Simulation summary

formula  symmetry  method  conventional cell volume (hexagonal axes) [Å³]  number of formula units Z  volume per atom [Å³]
Ag₄SrSb₂  No. 166  r²SCAN  495.6  3  23.60